DFT results

Formula & Symmetry & Functional & Calculated smallest direct gap [eV] \\
\hline
CaMnF6 & C2/m, No. 12 & HSE06 hybrid DFT & 5.60 \\